When TiIr<sub>3</sub>O<sub>8</sub> (space group R-3) is calculated with PBEsol+DMFT, the largest lasting moment of a d shell in the paramagnet is 0.033 μB, the largest instantaneous moment of a d shell is 1.154 μB and the mass enhancement of the quasiparticles is 1.002.
When the tin–zinc anti-site defect pair in ordered inverse spinel Zn<sub>2</sub>SnO<sub>4</sub> (space group P4<sub>1</sub>22) (charge: 0) is calculated with r²SCAN, the energy to exchange two nearby atoms is 0.85 eV.
When BaRhAl<sub>4</sub>Si<sub>2</sub> (space group P4/mmm) is calculated with HSE, the lowest optical phonon at the zone centre (negative if imaginary) is 106.3 cm⁻¹.
When GdZnAsO (space group P4/nmm) is calculated with HSE, the calculated band gap is 1.78 eV.